DFT results

Crystal  Symmetry  System  Method  Result
MgMnSe2 (magnesium manganese selenide)  Pna2_1  -  r2SCAN+rVV10  net magnetization 0.0 μB per atom
AuPbSeF  P4/nmm  on the lattice of AgPbSeF  HSE06  calculated E_g (direct) 1.696 eV; direction-averaged hole mass m_h (harmonic mean) 0.392 m₀
LiBa2AgP2 (lithium barium silver phosphide)  P-6m2  -  r2SCAN  bulk modulus B 49 GPa
C3H4N6O4  Pna21  -  HSE06  calculated band gap E_g 2.4 eV
BaAl4S7 (barium aluminum sulfide)  Pmn2_1  -  r2SCAN  max. EO coefficient r_ij 2.51 pm/V; maximum electro-optic figure of merit n³r 24.4 pm/V; maximum n³r/ε with ε along the applied field 1.68 pm/V
ordered Ba0.5Ca0.5WO4  I-4m2  on the lattice of BaSrW2O8  HSE06+BSE  E_b^exc of the direct-exciton ground state 2.139 eV; photon energy of the first optically allowed exciton resonance 4.417 eV; 589 nm refractive index with excitonic contributions included 1.839
Y4ZnS2  Cmcm  -  r2SCAN  formation energy from the elements -1.4 eV per atom
Y2RhAg intermetallic  P4/mmm  -  r2SCAN+rVV10  bulk modulus B 92 GPa